Within PBEsol+SOC, GdOH (space group R-3m) ((0001) biaxial strain, ε = -1.5%) is found to have a hole effective mass (harmonic mean over directions) of 0.812 m_0, a maximum local spin moment of 6.733 Bohr magnetons and a largest orbital moment magnitude on any atom of 0.018 Bohr magnetons.

Within r²SCAN shifted to the HSE06 gap, Na6CuCl8 (space group I4/mmm) is found to have a n(E ⊥ c) at 589 nm of 1.62 and an index of refraction along c at a wavelength of 589 nm of 1.65.

Within r2SCAN, GdAg2In (space group Fm-3m) (remark: without LO-TO splitting) is found to have an ω_max(Γ) of 131 cm-1.

Pb5Sn2Te7 (space group Immm) was studied in PBEsol, where its theoretical direct gap E_g,dir equals 0.319 eV.

La3Cu3As4 (space group I-43d) was studied in r2SCAN, where its principal EFG component V_zz at the La site equals 5.76 ×10²¹ V/m², its La quadrupolar asymmetry parameter η_Q equals 0.00, its La quadrupolar coupling constant C_Q (absolute value) equals 28.7 MHz, its highest pure quadrupole resonance frequency of lanthanum equals 6.15 MHz, its principal EFG component V_zz at the Cu site equals -2.05 ×10²¹ V/m² and its Cu quadrupolar asymmetry parameter η_Q equals 0.00.

MnFeRuSi (space group F-43m) was studied in r2SCAN, where its free-carrier plasma energy without interband screening equals 3.03 eV, its lowest-energy plasmon equals 20.72 eV, its solar absorptance α_s (opaque) equals 46 %, its luminous transmittance of a 10 nm thick film equals 19 % and its average interband dielectric loss factor ε″ over the 800–2500 nm band equals 32.

Within r2SCAN, Ca6ZnIn (space group I4/mmm) is found to have a modulus of elasticity in shear of 16.4 GPa, a Young's modulus of elasticity of 40.2 GPa, a Poisson coefficient of 0.22, a density of 2.52 g/cm3, a B of 24.1 GPa and a universal anisotropy of 0.73.

CsCr5Se8 (space group C2/m) (T = 300 K) was studied in r2SCAN, where its median heat-carrier MFP equals 23 nm, its median group speed of heat-conducting phonon modes equals 2.0 km/s and its median relaxation time τ of the heat carriers equals 12 ps.

Within r²SCAN+rVV10, P63/mmc MnBi(10-10) on R-3m Al4C3(0001) is found to have a shortest interfacial contact distance of 3.04 Å and an interface dipole barrier of 0.437 eV.

ScTi3Rh12 (space group P4/mmm) was studied in r2SCAN, where its small-sphere absorption in water over the 400–700 nm range equals 8.1 μm²/μm³ and its small-sphere absorption in water over the 700–1350 nm range equals 2.9 μm²/μm³.

C5H10Cl2CuN4 (space group P-1) was studied in r²SCAN+rVV10, where its compression modulus equals 14 GPa.

Ag5Ge23As35Se37 glass was studied in r²SCAN+rVV10 (remark: a learned potential made the glass; this method failed its lab check; its conductivities tend to be low), where its κ at 300 K in the Allen-Feldman model equals 0.181 W/(m·K) and its thermal diffusivity κ/(ρc) at 300 K equals 0.121 mm²/s.